We ran r2SCAN on NaTi2BiO6 (R3) and found that its unit cell volume (hexagonal axes, Z = 3) is 352.6 Å³.
We ran rVV10 on Ge4Te4SSe3 (Cm) and found that its unit-cell volume is 665.7 Å³, its number of formula units Z is 2 and its volume per atom is 27.74 Å³.
When orthorhombic Pt3Ag5 (Cmmm) is calculated with PBEsol, the unit cell volume (Z = 2) is 254.4 Å³.
We ran PET-OMat-S+D3(BJ) (machine-learned potential) on CsCl-type CsAu (Pm-3m) and found that its cell volume (2 atoms) is 76.48 Å³ and its volume per atom is 38.24 Å³.
We ran r2SCAN on MgAl2ZrN4 (Pc) and found that its conventional cell volume is 193.3 Å³ and its number of atoms in the cell is 16.
When hexagonal BaPtSb (P-6m2) is calculated with PET-MAD-S 1.6 (machine-learned potential), the unit cell volume (Z = 1) is 89.28 Å³.
We ran r2SCAN on tetragonal Hf2Mo2N (P4/mmm) and found that its unit cell volume (80 atoms) is 1203 Å³ and its volume per atom is 15.04 Å³.
We ran PBEsol on tetragonal ZnHgTe2 (P-4m2) and found that its cell volume (4 atoms) is 124.4 Å³ and its volume per atom is 31.10 Å³.
When PdIF (Pc) is calculated with rev-vdW-DF2, the unit cell volume (Z = 2) is 124.9 Å³.
We ran r2SCAN on triclinic K6Pt2(HSO3)(HSeO3)(SO3)2Cl4 (P1) and found that its cell volume V is 564.3 Å³ and its number of formula units Z is 1.
When tetragonal Ta5Mo4Co (P4/mmm) is calculated with r2SCAN, the volume of the conventional unit cell (Z = 1) is 161.6 Å³ and the volume per atom is 16.16 Å³.
When rhombohedral Y2SbTe (R3m) is calculated with r2SCAN, the cell volume (hexagonal axes) is 360.7 Å³, the number of formula units Z is 3 and the volume per atom is 30.06 Å³.